DFT results

We ran DFT-r2SCAN on Sc2Hf6N9 (P-31m) and found that its bulk modulus is 223 GPa.